We ran TM on ordered Ba0.5Ca0.5Se3 [Amm2] and found that its unit cell volume is 475.4 Å³, its number of atoms in the cell is 16 and its volume per atom is 29.71 Å³.
When NbReO6 [P1] is calculated with r²SCAN+rVV10, the cell volume V is 104.6 Å³, the number of atoms in the cell is 8 and the volume per atom is 13.08 Å³.
When ordered Sr2.5Ca0.5GeO [I4/mmm] is calculated with GGA-PBEsol, the unit cell volume is 484.2 Å³ and the number of atoms in the cell is 20.
We ran rigid-ion Morse (force field) on calcium stannate [I4/mcm] and found that its volume of the unit cell is 251.0 Å³ and its number of atoms in the cell is 20.